DFT results

| Formula | Symmetry | Method | Result |
|---|---|---|---|
| hexagonal Ga2AlSb3 | #186 | MACE-MPA-0 (machine-learned potential) | cell volume (Z = 2) 357.5 Å³; volume per atom 29.79 Å³ |
| Ta5NbN6 | Imm2 | GGA-PBE | cell volume 277.0 Å³; number of formula units Z 2 |
| tetragonal Pt2AuCu | #99 | r2SCAN meta-GGA | cell volume 59.50 Å³; number of atoms in the cell 4 |
| rhombohedral In3Al2N3P2 | #160 | HSE06 hybrid DFT | cell volume (hexagonal axes, Z = 3) 510.1 Å³ |
| wurtzite BP | #186 | WC | cell volume 46.31 Å³; number of atoms in the cell 4 |
| tetragonal Sc6In4GaSn | #139 | HSE06 hybrid DFT | cell volume (Z = 2) 523.4 Å³ |
| tetradymite-type Bi2Se2Te | - | r2SCAN+D3(BJ) | cell volume (hexagonal axes) 462.5 Å³; number of formula units Z 3 |
| rhombohedral AgSbS2 | #166 | r2SCAN+rVV10 | cell volume (hexagonal axes, 12 atoms) 251.2 Å³ |
| cubic CuAl2O4 | #227 | MACE-MPA-0 (machine-learned potential) | cell volume (56 atoms) 545.5 Å³ |
| δ-TaN | #225 | r2SCAN meta-GGA | cell volume 85.42 Å³; number of atoms in the cell 8 |
| monoclinic K5NiGe2O8 | #9 | r2SCAN+U | cell volume 1166 Å³; number of formula units Z 4 |
| monoclinic Pr2ScPt2 | #12 | r2SCAN meta-GGA | cell volume (Z = 4) 497.8 Å³ |
| RuNiCu4 | P4/mmm | GGA-PBEsol | cell volume 69.27 Å³; number of formula units Z 1 |
| orthorhombic ScNbSi | #69 | r2SCAN meta-GGA | cell volume (24 atoms) 423.2 Å³ |
| rhombohedral HgPb3STe3 | #160 | OFR2 | cell volume (hexagonal axes) 943.1 Å³; number of formula units Z 3 |
| rhombohedral ordered In0.5Ga0.5Se | #160 | SevenNet-l3i5+D3(BJ) (machine-learned potential) | cell volume (hexagonal axes) 322.5 Å³; number of atoms in the cell 12; volume per atom 26.88 Å³ |
| trigonal VTaNb2N4 | #156 | PET-MAD-S 1.6 (machine-learned potential) | cell volume (Z = 1) 82.67 Å³; volume per atom 10.33 Å³ |
| Ti8Nb6Al | R-3 | r2SCAN meta-GGA | cell volume (hexagonal axes) 785.7 Å³; number of formula units Z 3; volume per atom 17.46 Å³ |
| monoclinic ScGaN2 | #12 | GGA-PBEsol | cell volume 166.3 Å³; number of formula units Z 4 |
| hexagonal SrNi | #194 | SevenNet-0 (machine-learned potential) | cell volume 99.75 Å³; number of atoms in the cell 4 |
| tetragonal K3InBr4 | #139 | PET-OMat-S (machine-learned potential) | cell volume 602.1 Å³; number of atoms in the cell 16 |
| tetragonal Pd5Cu3 | #123 | GGA-PBEsol | cell volume 107.2 Å³; number of atoms in the cell 8; volume per atom 13.40 Å³ |
| monoclinic Sr2Mg2Ag4AlIn3 | #8 | GGA-PBEsol | cell volume 565.3 Å³; number of formula units Z 2; volume per atom 23.56 Å³ |
| rhombohedral Li2HfTeO6 | #146 | r2SCAN+rVV10 | cell volume (hexagonal axes, 30 atoms) 314.7 Å³ |
| Ti2In2N | R-3m | GGA-PBEsol | cell volume (hexagonal axes, 15 atoms) 242.2 Å³; volume per atom 16.14 Å³ |
| cubic CsRbKIrBr6 | #216 | rev-vdW-DF2 | cell volume (Z = 4) 1382 Å³ |
| rhombohedral BeZn3S4 | #160 | GGA-PBEsol | cell volume (hexagonal axes, 24 atoms) 431.0 Å³ |
| hexagonal Zr3Si3N8 | #174 | GGA-PBEsol | cell volume 189.3 Å³; number of formula units Z 1 |
| rhombohedral HfSiC2 | #160 | GGA-PBEsol | cell volume (hexagonal axes, Z = 3) 155.6 Å³ |
| monoclinic SrCaAuO2Cl | #10 | HSE06 hybrid DFT | cell volume (Z = 2) 248.2 Å³; volume per atom 20.68 Å³ |
| C14H4S12 | P-1 | r2SCAN+D3(BJ) | cell volume (Z = 1) 454.3 Å³ |
| rhombohedral LaIr3 | #166 | LAK | cell volume (hexagonal axes) 692.4 Å³; number of formula units Z 9 |